{"formula": "VW2MoC4", "sg": "Pmm2", "xc": "PBEsol", "formation enthalpy [eV atom⁻¹]": -0.22}
{"formula": "B2 ScAg", "sg": "Pm-3m", "case": "+2% axial strain in the [001] direction", "xc": "PBEsol", "electronic DOS in a window of about ±0.2 eV centered on the Fermi energy [states/eV per atom]": 0.842, "⟨vF⟩ [10⁵ m/s]": 4.409, "isotropically averaged Drude plasma energy [eV]": 5.022, "unscreened plasma energy in the basal plane [eV]": 4.979, "intraband plasma energy for polarisation parallel to the c axis [eV]": 5.106, "ρ0λ averaged over transport directions [10⁻¹⁶ Ω m²]": 10.13}
{"formula": "wurtzite ZnS", "sg": "P63mc", "case": "-0.5% uniaxial strain along [0001]", "xc": "Stillinger-Weber (force field)", "minimum optical phonon frequency ω_min at the Γ point (imaginary modes negative) [cm-1]": 87.14}
{"formula": "Hf3CN", "sg": "R32", "xc": "LDA", "remark": "doubtful: it includes the strain energy of another functional's geometry", "formation enthalpy [eV atom⁻¹]": -1.24}